Simulation summary

Compound; Space group; Case; Functional; Result
Al2CoTeO8; #65; -; r2SCAN+U shifted to the HSE06 gap; "theoretical absorption onset relative to the band gap 0.33 eV; direct absorption onset at α = 10 μm⁻¹ 2.39 eV; α at 589 nm (direct transitions only) 0.00 per μm; ideal PCE at 0.5 μm absorber thickness (direct transitions only) 13.1 %"
Zr2N2Te; P63/mmc; -; r2SCAN+rVV10; incompressibility 145 GPa
InCdSbS; #160; at a temperature of 300 K; r2SCAN+rVV10; "median mean free path of heat carriers 130 nm; median group velocity vg of the heat carriers 1.8 km s⁻¹; median τph (heat carriers) 61 ps"
Ga8Ni3Zr3; #12; -; r²SCAN; "CIELAB lightness L* 78; CIE 1976 a* coordinate -1; CIELAB b* (+ yellow, − blue) 1; metric chroma C*ab 1"
NiSi4P4; #1; -; r²SCAN; "elastic modulus c45 1.8 GPa; elastic modulus c46 2.5 GPa; elastic modulus c56 0.3 GPa"
RuSnFeO6; #102; -; r²SCAN; net magnetic moment μ 0.2 μB/atom
Mg2FeNbO6; R3; -; r2SCAN+U; "Mg RMS displacement per axis at 0 K 0.050 Å; Fe RMS displacement per axis at 0 K 0.039 Å; Nb RMS displacement per axis at 0 K 0.032 Å; O RMS displacement per axis at 0 K 0.053 Å"
CdSe (10-10) [P6_3mc] on MgI2 (0001) [P-3m1]; -; -; r2SCAN+rVV10; "work of separation W_sep 0.208 J m⁻²; minimum atom–atom distance between film and substrate 3.77 Å; interface dipole 0.414 eV"
AgIrMg2; #123; -; r²SCAN; "CIELAB lightness L* 82; CIE 1976 a* coordinate 2; CIELAB b* (+ yellow, − blue) 7; metric chroma C*ab 7"
CaRhIrAl2; P4/nmm; 193Ir Mössbauer spectrum; r²SCAN; Ir IS vs. Ir metal 1.81 mm/s
MoTa2; #129; -; PBEsol; incompressibility 229 GPa
zinc blende gallium arsenide; -; Sn–Sn defect pair (Sn_Ga–Sn_Ga); r²SCAN; pairing energy (> 0 is attractive) for Sn_Ga⁺ + Sn_Ga⁺ ⇌ (Sn_Ga-Sn_Ga)²⁺ -0.28 eV
CuGe2As3; #9; -; HISS; directional harmonic mean hole mass ⟨1/mh*⟩⁻¹ 0.083 mₑ
Pd6MnTa; #123; -; PBEsol; "local orbital moment on the most magnetic species 0.018 μB; ν (Hill average) 0.302; polycrystalline longitudinal sound velocity 5.136 km s⁻¹; polycrystalline transverse sound velocity 2.736 km s⁻¹; elastic-constant Debye temperature TD 371.7 K"
Ca3Mg5; Cmmm; -; r²SCAN; "unscreened Drude plasma frequency ħω_p 4.87 eV; smallest principal Drude plasma energy ħω_p 4.50 eV; lowest plasmon energy ħω_pl 9.96 eV; Q_LSP (−ε′/ε″) at 633 nm 1.2; solar energy absorption of an opaque layer 24 %; visible transmittance T_vis at a film thickness of 10 nm 40 %"
BaP3; #12; at a temperature of 300 K; r²SCAN; "κL along a in a single 100 nm grain 2.9 W/mK; single-grain lattice thermal conductivity κl (b axis, 100 nm grain) 1.9 W/mK; κL along c in a single 100 nm grain 1.5 W/mK"